How well do first-principles methods describe 1T-TiS2 (P-3m1)?

Band gap
- calculated, GW (G0W0@r²SCAN): 0.66 eV
- calculated, r²SCAN: 0.22 eV
- calculated, BEEF-vdW: 0.09 eV
- calculated, GGA-PBEsol: 0.00 eV
- calculated, HSE06: 0.62 eV
- calculated, GGA-PBE: 0.00 eV
- calculated, LDA: 0.00 eV
- calculated, rVV10: 0.00 eV
- calculated, HSE12s: 0.69 eV
- calculated, vdW-DF2: 0.20 eV
- calculated, HSE06+D3: 0.39 eV
- calculated, PBE0: 1.38 eV
- calculated, LDA (VWN): 0.00 eV
- calculated, GW (G0W0@HSE06): 0.77 eV
- measured: 0.7 eV (optical gap, C6 (CdI2 type), 298 K, near-stoichiometric, slightly Ti-rich)
- measured: 0.3 eV (CdI2 type, single crystal)
- measured: 0.17 eV (1T)
- measured: 0.2 eV (approximate, degenerate semiconductor)

Formation energy
- calculated, r²SCAN-L: -1.468 eV/atom
- calculated, GGA-PBEsol: -1.351 eV/atom
- calculated, PET-MAD (a learned potential that was trained on r²SCAN), at its own relaxed structure and not DFT's: -1.503 eV/atom
- calculated, HSE06: -1.46 eV/atom
- calculated, HSE06+D3: -1.47 eV/atom
- calculated, r²SCAN: -1.502 eV/atom
- calculated, LDA: -1.479 eV/atom
- calculated, r²SCAN+D3: -1.504 eV/atom
- calculated, revTPSS: -1.35 eV/atom
- calculated, LAK: -1.465 eV/atom
- calculated, rVV10: -1.353 eV/atom
- calculated, BEEF-vdW: -1.299 eV/atom
- calculated, MS2: -1.426 eV/atom
- calculated, GGA-PBE: -1.305 eV/atom
- measured: -407.1 kJ/mol, or -1.406 eV/atom (formation enthalpy, hexagonal, 298 K)
- measured: -400.8 kJ/mol, or -1.385 eV/atom (formation enthalpy, 298.15 K)
- measured: -407.1 kJ/mol, or -1.4064 eV/atom (formation enthalpy, A (low-temperature solid), 298 K)
- measured: -407.1 kJ/mol, or -1.4064 eV/atom (formation enthalpy, 298 K)